First-principles data

Ta-Ti-W compound TaTi2W3 [Amm2] / GGA-PBEsol / lowest optical phonon at the zone centre (negative if imaginary): 125.5 cm⁻¹ / electron-phonon coupling constant λ: 0.704 / electrons' mean free path at 300 K: 3.087 nm
boron carbide [Cm] / r²SCAN / rms displacement along one axis at 0 K (B): 0.050 Å / rms displacement along one axis at 0 K (C): 0.047 Å